Calculated properties

Crystal; Symmetry; Method; Unit cell volume [Å³]; Number of formula units Z; Volume per atom [Å³]
galena (PbS); Fm-3m; DFT (PBEsol); 204.8; 4; 25.61